r2SCAN with HSE06 band edges predicts that an aluminum dopant on a silicon site in monoclinic Ca6 K2 O15 Si4 (P2/c, no. 13) (site 4g at 0.22 0.21 0.24) has a ZPL of the conduction-band-to-defect transition (initial charge state 0) of 5.37 eV, an E<sub>rel</sub> (e⁻ capture at q = 0) of 0.91 eV, a ⟨ħω⟩ (e⁻ capture, initial q = 0) of 67 meV, a Huang–Rhys factor (lower bound) for electron capture in the 0 charge state of 13.7, a classical energy barrier to non-radiative electron capture by the defect in charge state 0 of 5.45 eV and a peak photon energy emitted if electron capture by the 0 charge state is radiative of 4.46 eV.